Calculated properties

Task: estimate the r2SCAN+rVV10 result for C12H5Cl2F4Hg2NO2 (space group P2_1, monoclinic).
Answer: EFG tensor eigenvalue V_zz for N -2.46 ×10²¹ V/m², magnitude of the N quadrupole coupling constant 1.22 MHz and frequency of the uppermost N NQR line 0.918 MHz

Experiment gives unstrained ZnSe (wurtzite, P63mc) a band gap of 2.8 eV (300 K, direct).
Q: What does LDA give for wurtzite ZnSe (+1% uniaxial strain parallel to [1-100])?
A: The calculated direct gap E_g,dir is 1.048 eV.

Task: estimate the HSE06 result for Cu3PS4 (space group P-43m).
Answer: calculated smallest valence-to-conduction band separation at the same k-point 1.32 eV

Q: What does r²SCAN give for GaCu2PdSr (space group Imm2, orthorhombic)?
A: The density of states at the Fermi level is 0.51 per eV per atom.

Task: estimate the PBEsol+D3(BJ) result for PdRb2H6 (space group Fm-3m, cubic) (under an applied pressure of 3 GPa).
Answer: frequency of the lowest Γ-point optical mode (negative values denote imaginary frequencies) 96.66 cm^-1, relative permittivity ε_r (electronic contribution, averaged over directions) 3.207, polarization-averaged long-wavelength refractive index 1.791 and linear birefringence (e-ray index minus o-ray index) 0.000

Q: What does r2SCAN+rVV10 give for C12H10CoN4O6V2 (space group P-1, triclinic)?
A: The net magnetic moment μ is 0.00 μ_B/atom.

Q: What does r²SCAN give for CuPt4Pd2 (space group C2/m, monoclinic)?
A: The imaginary dielectric function ε_2 (interband only) at 3 eV is 11 and the imaginary dielectric function ε_2 (interband only) at 5 eV is 4.6.

Task: estimate the r2SCAN with HSE06 band edges result for interstitial H in Bi4Cu4S9 (space group Pnma) (in the growth that favours it most).
Answer: defect formation energy ΔH_D,q (q = +1, E_F = E_V) 0.29 eV and defect formation energy ΔH_D,q (q = -1, E_F = E_V) 2.93 eV